Computed values

orthorhombic Sr2ZnBiSb [Cmc2_1]
functional: r2SCAN+rVV10
Zn 3d orbital occupancy per atom: 10
mean energy of the filled zinc 3d states measured from the valence band edge: -7.40 eV
Bi 6s orbital occupancy per atom: 1.8
mean energy of the filled bismuth 6s states measured from the valence band edge: -10.54 eV
Bi 6p orbital occupancy per atom: 4.8
mean energy of the filled bismuth 6p states measured from the valence band edge: -1.76 eV

amorphous (Al0.67Sc0.33)2O3
functional: r2SCAN+rVV10
remark: a learned potential made the glass; this method failed its lab check; its conductivities tend to be low
thermal conductivity (Allen-Feldman, 300 K): 1.40 W/(m·K)
300 K thermal diffusivity: 0.555 mm²/s